Simulation summary

| Crystal | Space group | Theory | Orientation-averaged shear modulus G [GPa] | Polycrystalline Young's modulus E [GPa] | ν_iso | C11 [GPa] | C12 [GPa] | C13 [GPa] | experiment |
|---|---|---|---|---|---|---|---|---|---|
| rutile MnF2 | P42/mnm | HSE06 | 30.7 | 82.7 | 0.348 | 104 | 81.5 | 72.5 | shear modulus = 31.65 GPa (rutile, 300 K, Hill average of single-crystal constants, pulse ultrasonic), Poisson's ratio = 0.349 (rutile, 293 K, Hill average of single-crystal constants, pulse ultrasonic), C11 = 102.4 GPa (rutile, single crystal, 300 K, ultrasonic velocity), C12 = 78 GPa (rutile, single crystal, resonance frequency), C13 = 70.9 GPa (rutile, single crystal, ultrasonic light diffraction) |